[MACE-MPA-0 (machine-learned potential)] α-cristobalite SiO2 in P41212: volume of the conventional unit cell (12 atoms) = 186.1 Å³
[SevenNet-0 (machine-learned potential)] sigma-Ni2P2O7 in P21/c (remark: not the ground state): cell volume V = 236.3 Å³, number of formula units Z = 2, volume per atom = 10.74 Å³
[PBEsol] NiSbTe in Pmn2₁, #31: unit cell volume = 128.0 Å³, number of formula units Z = 2, volume per atom = 21.34 Å³
[r2SCAN] Ba₄Bi₂Te in I4̄2d, #122: cell volume (Z = 4) = 1201 Å³
[PBEsol] AuAlTe₂ in R3̄m, #166: unit cell volume (hexagonal axes, 12 atoms) = 348.9 Å³, volume per atom = 29.07 Å³
[MACE-MPA-0 (machine-learned potential)] GeSnO₄ in P6̄m2, #187: cell volume = 305.8 Å³, number of formula units Z = 2
[LDA] ordered Rb₀.₅Li₀.₅I in Cmcm, #63: unit cell volume = 574.9 Å³, number of atoms in the cell = 16
[r2SCAN] AgCd in Pmma, #51: unit-cell volume (Z = 2) = 74.92 Å³
[HISS] wurtzite cadmium oxide: volume of the conventional unit cell (4 atoms) = 63.99 Å³
[SevenNet-0 (machine-learned potential)] Fe₅B₂ in Cmmm, #65: unit cell volume = 137.1 Å³, number of formula units Z = 2, volume per atom = 9.791 Å³
[optPBE-vdW] SrGa₆ in P4/mmm, #123: unit cell volume (Z = 1) = 155.0 Å³, volume per atom = 22.14 Å³
[r2SCAN+rVV10] CoIr₂S₅ in C2/m, #12: unit cell volume = 526.4 Å³, number of formula units Z = 4